Computed values

## Ca4Au5In (space group No. 123)
r²SCAN results
reflectance (450 nm): 57 %
reflectance (550 nm): 60 %
reflectance (633 nm): 66 %
reflectance (650 nm): 68 %

## KLiZn3O4 (space group No. 8), (010) face
r²SCAN results
surface energy: 1.00 J/m2

## Al2AsP (space group P-4m2), Sm on Al's site, in the growth that favours it most
r2SCAN with HSE06 band edges results
formation energy with Fermi level at valence band top (charge +1): 2.31 eV
formation energy with Fermi level at valence band top (charge 0): 2.35 eV
formation energy with Fermi level at valence band top (charge -1): 4.91 eV

## C7H4N2O2 (space group No. 19)
r2SCAN+rVV10 results
energy above hull: 547 meV/atom
cohesive energy: 5.15 eV/atom
density: 1.56 g/cm³

## ScMg2Zn (space group No. 51), spin-orbit: if heavy
phonons alone in r2SCAN, at 300 K results
phonon-limited resistivity at 300 K in r2SCAN, with any correction for spin-orbit coupling: 28.28 μΩ cm
mean free path of electrons at 300 K in r2SCAN, with any correction for spin-orbit coupling: 5.9 nm

## K2SrUSe4 (space group No. 10)
r2SCAN+rVV10 results
volume: 30.8 Å³/atom

## Ti6Ge2Si (space group P31m), neutral Ge vacancy, 54-atom cell
r²SCAN results
density of states within about 0.4 eV of the Fermi level: 0.710 states/eV per atom

## CH3NH3F (space group No. 160)
r2SCAN+rVV10 results
mean on site force constant (C): 856 N/m
mean on site force constant (H): 232 N/m
mean on site force constant (N): 922 N/m
mean on site force constant (F): 58 N/m